1. hexagonal VCu2 [P6/mmm, hexagonal], (10-10) surface, 10.7 Å film: OFR2 (remark: doubtful: it includes the strain energy of another functional's geometry) surface energy 2.58 J/m2
2. rhombohedral YMoF6 [R-3, rhombohedral], (02-21) surface: r2SCAN+U (remark: may be polar) surface energy 0.96 J/m2
3. trigonal LiMnAlF6 [P321, trigonal], (11-21) surface: r2SCAN+U surface energy 0.74 J/m2
4. Mg2InSbO6 [R3], (0001) surface: r2SCAN meta-GGA surface energy 1.44 J/m2
5. hexagonal ThFe4Co [P-6m2, hexagonal], (21-32) surface: r2SCAN meta-GGA surface energy 2.09 J/m2
6. orthorhombic MgCd2S3 [Cmc21, orthorhombic], (010) surface: r2SCAN meta-GGA surface energy 0.49 J/m2
7. tetragonal Sr2MnZn2As2O2 [I4/mmm, tetragonal], (103) surface: r2SCAN meta-GGA surface energy 0.75 J/m2
8. orthorhombic TlAlO3 [Pnma, orthorhombic], (120) surface: r2SCAN meta-GGA surface energy 1.24 J/m2